First-principles data

Crystal  Theory  Remark  Result
scheelite-type CaZnF₄(112) contacted by tetragonal TaO₂(100)  r2SCAN+rVV10 with HSE06 band edges  this method failed a lab check: a barrier's change between two metals on one substrate  electron barrier 1.24 eV; hole barrier 6.59 eV
tetragonal Si₃Ge(112) [diamond structure (110)] contacted by cubic TiC(100)  r2SCAN+rVV10 with HSE06 band edges  this method failed a lab check: a barrier's change between two metals on one substrate  electron barrier -0.03 eV; hole barrier 0.86 eV
WSi2 on Si(111), with segregated In  r2SCAN with HSE06 band edges  this method failed its lab check  electron barrier 0.57 eV; hole barrier 0.55 eV
Ir(100) contact to PdSe₂ monolayer  r2SCAN+rVV10 with HSE06 band edges  the sheet didn't stay whole; this method failed a lab check: a barrier's change between two contacts, against spectra  electron barrier 1.328 eV; hole barrier 0.917 eV
cubic SiC₂N₄(111) contacted by cubic YMg(111)  r2SCAN+rVV10 with HSE06 band edges  this method failed a lab check: a barrier's change between two metals on one substrate  electron barrier 1.77 eV; hole barrier 3.79 eV
α-FeSi2 on AlGaN2(000-1)  r2SCAN with HSE06 band edges  this method failed its lab check  electron barrier -0.33 eV; hole barrier 4.51 eV
HfPd₃/c-BN(001)  r2SCAN with HSE06 band edges  this method failed its lab check  electron barrier 3.56 eV; hole barrier 2.22 eV
Fe(110) in contact with LaInO₃(001) (orthorhombic perovskite type)  r2SCAN+rVV10 with HSE06 band edges  -  electron barrier 0.981 eV
Ca₅Si₃/SiGe(100)  r2SCAN with HSE06 band edges  -  electron barrier 0.411 eV; hole barrier 0.623 eV
Pmmn CuTe(001) on I-42m Cu2ZnGeS4(103)  r2SCAN+rVV10 with HSE06 band edges  this method failed a lab check: a barrier's change between two metals on one substrate  electron barrier 1.03 eV; hole barrier 0.64 eV
Ir(001) in contact with AlN(101̄0) (wurtzite type)  r2SCAN+rVV10 with HSE06 band edges  -  electron barrier 3.47 eV
NiSi₂/CdTe(001)  r2SCAN with HSE06 band edges  this method failed a lab check: a barrier's change between two contacts on one III–V crystal; this method failed a lab check: a barrier's change between two nitrides or other such compounds on Si or Ge  electron barrier 0.550 eV; hole barrier 0.693 eV